DFT results

| Formula | Space group | Theory | Result |
|---|---|---|---|
| monoclinic La3Fe2C6 | P21/m | r2SCAN | C11 184 GPa; C12 44.5 GPa; C13 79.4 GPa; C22 219 GPa; C23 33.3 GPa; C33 111 GPa |
| orthorhombic Sr4Ag3Al | Pmm2 | r2SCAN | C44 17.5 GPa; C55 15.8 GPa; C66 18.7 GPa |
| orthorhombic MgZnS2 | Pmc21 | r2SCAN | C11 106 GPa; C12 52.3 GPa; C13 43.1 GPa; C22 106 GPa; C23 46.8 GPa; C33 116 GPa |
| orthorhombic Y2Ir2Zn | Immm | r2SCAN | C44 24.9 GPa; C55 45.5 GPa; C66 48.0 GPa |
| Y6RhAg5 | Cmmm | r2SCAN | C11 116 GPa; C12 54.5 GPa; C13 61.9 GPa; C22 118 GPa; C23 62.7 GPa; C33 105 GPa |
| Ca2MnSbO6 | P-1 | r2SCAN+U | C44 101 GPa; C55 84.6 GPa; C66 67.4 GPa; C14 4.7 GPa; C15 -9.9 GPa; C16 -25.6 GPa |
| orthorhombic SrBi2S4 | Pnma | r2SCAN+rVV10 | C44 30.7 GPa; C55 12.6 GPa; C66 22.6 GPa |
| cubic Sr4Au | Pm-3m | r2SCAN | C11 37.0 GPa; C12 10.5 GPa; C44 9.4 GPa |
| orthorhombic LiFePtO4 | Imma | r2SCAN+U | C11 199 GPa; C12 63.1 GPa; C13 79.6 GPa; C22 252 GPa; C23 92.5 GPa; C33 175 GPa |
| monoclinic Ti3InN | C2/m | r2SCAN | C46 1.1 GPa |
| monoclinic Ba2In2Sn2P | C2/m | r2SCAN | C11 74.6 GPa; C12 9.0 GPa; C13 20.5 GPa; C22 64.1 GPa; C23 18.4 GPa; C33 50.5 GPa |
| rhombohedral NbS2 | R-3m | r2SCAN+rVV10 | C11 157 GPa; C12 40.5 GPa; C13 11.5 GPa; C33 50.9 GPa; C44 6.4 GPa; C14 0.0 GPa |
| monoclinic MnTiS4 | P2/m | r2SCAN+rVV10 | C44 6.6 GPa; C55 4.7 GPa; C66 53.5 GPa; C15 1.5 GPa; C25 -1.4 GPa; C35 0.1 GPa |
| Sr3Ag2Ga4 | C2/m | r2SCAN | C11 75.0 GPa; C12 38.8 GPa; C13 16.7 GPa; C22 84.3 GPa; C23 36.6 GPa; C33 72.7 GPa |
| orthorhombic ZrPdAs | Pmmn | r2SCAN | C44 56.7 GPa; C55 79.3 GPa; C66 72.0 GPa |
| KLiMnO2 | C2/m | r2SCAN+U | C11 126 GPa; C12 43.5 GPa; C13 37.2 GPa; C22 114 GPa; C23 29.5 GPa; C33 96.1 GPa |